{"compound": "LaNiSb2 (lanthanum nickel antimonide)", "space_group": "P4/nmm", "method": "PBEsol+DMFT", "electronic heat capacity coefficient γ [mJ/(mol K²)]": 7.040}